First-principles data

Calculations on Pt2SbTe2 (P63/mmc) with r2SCAN+rVV10 yield an ε$_{1}$ at 633 nm of -0.59 and a dielectric loss factor ε″ at 633 nm wavelength of 18. With r2SCAN+rVV10, we obtain for the (100) surface plane of orthorhombic ZrCs$_{2}$O$_{3}$ (Cmcm, orthorhombic) a VBM depth below vacuum of 3.7 eV. With DFT-r2SCAN, we obtain for MgAgAl2 (Cmcm) a width of the hyperbolic frequency range of 0.00 eV and a mean ε2 over 800–2500 nm (interband only, no Drude term) of 33. Calculations on orthorhombic HgNO$_{3}$I (Pnma, orthorhombic) with r2SCAN+rVV10 yield a V$_{zz}$ at the I nucleus of -68.1 ×10²¹ V/m² and an EFG asymmetry parameter η at the I site of 0.02. Calculations on CaAgGa2Al2 (P-3m1) with DFT-r2SCAN yield an ε$_{1}$ at 633 nm of 2.2 and a dielectric loss factor ε″ at 633 nm wavelength of 29. With r2SCAN+rVV10 and r2SCAN, we obtain for monoclinic Al$_{2}$CaSr$_{2}$As$_{4}$ (C2/m, monoclinic) a Fröhlich coupling constant α for electrons of 0.731, an electron polaron binding energy of 19 meV, a polaron effective mass m*$_{p}$ (electron) of 0.33 m₀, a hole Fröhlich parameter α$_{h}$ of 0.938, a binding energy of the hole polaron of 25 meV and a hole polaron effective mass of 0.65 m₀. Calculations on Rb2KAg3C6 (C2/m) with MACE-MPA-0 (machine-learned potential) yield a polycrystalline shear modulus in the Voigt-Reuss-Hill approximation of 16.17 GPa, a polycrystalline Young's modulus (Hill) of 41.91 GPa, a max. Γ phonon freq. (computed cell) of 1919 cm⁻¹, a ΔH$_{mix}$ relative to KAgC$_{2}$ (P4/mmm) and RbAgC$_{2}$ (P4/mmm) of 1.739 meV atom⁻¹, a ν (Hill average) of 0.296 and a longitudinal wave velocity of the polycrystalline aggregate of 4.194 km s⁻¹. Calculations on rhombohedral BeZnSe$_{2}$ (R3m, rhombohedral) with DFT-r2SCAN yield a 3d orbital population per Zn atom (occupied states) of 10, a Zn 3d-band center vs. VBM (occupied states) of -6.54 eV, a 4p orbital population per Se atom (occupied states) of 4.8 and a Se 4p-band center vs. VBM (occupied states) of -2.82 eV. With r2SCAN+rVV10, we obtain for the (001) surface plane of tetragonal SnCa$_{3}$Te$_{4}$ (P4/mmm, tetragonal) a surface energy of 0.4 J m-2. With rVV10, we obtain for monoclinic C$_{3}$H$_{6}$S (P2$_{1}$/c, monoclinic) (remark: doubtful) a b-axis length of 4.160 Å. With r2SCAN+rVV10, we obtain for tetragonal Au$_{2}$SrSb$_{2}$ (P4/nmm, tetragonal) a 400–700 nm absorption cross section per volume of a sphere in water in the small-particle limit of 16 μm²/μm³ and a 700–1350 nm absorption cross section per volume of a sphere in water in the small-particle limit of 7.1 μm²/μm³. With DFT-r2SCAN, we obtain for orthorhombic Au$_{3}$Y$_{2}$Si (Pmm2, orthorhombic) a calculated band gap with SOC of 0.00 eV. With PBEsol+DMFT, we obtain for orthorhombic MnAg$_{2}$SbSe$_{4}$ (Pmn2$_{1}$, orthorhombic) a largest long-lived d-shell local moment in the paramagnetic state of 4.124 μ_B and a largest unscreened (instantaneous) d-shell local moment of 4.215 μ_B. Calculations on triclinic Cr$_{3}$Cd$_{2}$O$_{8}$ (P$\bar{1}$, triclinic) with r2SCAN+U yield a shortest Cr–O distance of 1.78 Å and a shortest Cd–O distance of 2.21 Å. Calculations on tetragonal Zn$_{4}$Mg$_{2}$La (I4/mmm, tetragonal) with DFT-r2SCAN yield a calculated band gap of 0.0 eV. Calculations on monoclinic CuIr$_{2}$Ca$_{8}$ (Cm, monoclinic) with DFT-r2SCAN yield a V$_{zz}$ at the Cu nucleus of -2.03 ×10²¹ V/m², an EFG asymmetry parameter η at the Cu site of 0.93, a magnitude of the Cu quadrupole coupling constant of 10.8 MHz and a highest Cu NQR frequency of 6.11 MHz. With DFT-r2SCAN, we obtain for the O 1s core level of Ba3TiO5 (I4/mcm) (reference: IrO2, in space group 136) an electron binding energy with the valence band edge E$_{v}$ taken as zero of 528.48 eV, a binding energy shift ΔE$_{B}$ of -1.52 eV, an initial-state CLS of -2.85 eV and a core-hole screening contribution to the binding energy shift of 1.33 eV. Calculations on hexagonal SnAg (P6$_{3}$/mmc, hexagonal) with DFT-r2SCAN yield a D(E$_{F}$) with spin-orbit interaction of 0.36 per eV per atom. Calculations on cubic InPt$_{2}$Mg$_{3}$ (Fd$\bar{3}$m, cubic) with DFT-r2SCAN yield a crystallographic density D$_{x}$ of 8.46 g/cm³, an energy above the lowest-energy combination of other phases of 37 meV atom⁻¹, an E$_{coh}$ per atom of 3.84 eV/atom and an electronic density of states at the Fermi level N(E$_{F}$) of 0.40 per eV per atom. Calculations on the (10$\bar{1}$10) surface plane of rhombohedral CrTi$_{4}$C$_{5}$ (R$\bar{3}$m, rhombohedral) (CrTi4C5 termination above CrTi4C5) with DFT-r2SCAN yield a workfunction of 4.4 eV. With DFT-HSE06, we obtain for Se substituting for O (site 1 of 3) in BiBO3 (P21/c) (1 in 24) an energy of substitution of 3.9 eV. Calculations on interstitial H in α-FeP4 (P21/c) with r2SCAN with HSE06 band edges yield a (+/-) CTL above the VBM of 1.42 eV and a (+/-) CTL below the CBM of 0.62 eV. With DFT-r2SCAN, we obtain for orthorhombic WNd$_{2}$O$_{6}$ (P2$_{1}$2$_{1}$2$_{1}$, orthorhombic) a one-dimensional rms displacement of Nd atoms at 298 K of 0.071 Å, a one-dimensional rms displacement of W atoms at 298 K of 0.063 Å and a one-dimensional rms displacement of O atoms at 298 K of 0.089 Å. With DFT-r2SCAN, we obtain for Sr2LaRuO6 (P21/c) (at 300 K) a lattice contribution to the thermal conductivity of 2.1 W/m-K, a k$_{L}$ (no isotope scattering) of 2.1 W/m-K, a lattice thermal conductivity κ$_{L}$ for 100 nm grains of 1.7 W/m-K, a lattice heat diffusivity of 0.90 mm²/s, a constant-volume heat capacity of 2.35 MJ/(m³ K) and a heat-capacity-weighted phonon–phonon linewidth in per cent of frequency of 3.7.